Simulation summary

- cesium zinc oxide (CsZnO) (space group Immm, orthorhombic): r2SCAN+rVV10 calculated band gap E_g 1.2 eV
- rubidium sodium cadmium selenide (RbNaCdSe2) (space group I-4m2, tetragonal): HSE06 calculated band gap E_g 2.0 eV
- Ir3Cu intermetallic (space group P4/mmm, tetragonal): BEEF-vdW calculated band gap E_g 0.0 eV
- potassium copper niobium sulfide (K2CuNbS4) (space group Fddd, orthorhombic): r2SCAN0 calculated band gap E_g 4.0 eV
- Ba2NF (space group R-3m, rhombohedral), at 8 GPa: HSE06 calculated band gap E_g 1.6 eV
- hafnium aluminum silicide (Hf2AlSi2) (space group Immm, orthorhombic), -0.8% biaxial strain in the (010) plane: HSE03 calculated band gap E_g 0.0 eV
- OsSbTe (space group P21/c): HSE06 calculated band gap E_g 1.5 eV
- radium chromium plutonium oxide (Ra2CrPuO6) (space group Fm-3m, cubic): HSE06 calculated band gap E_g 2.5 eV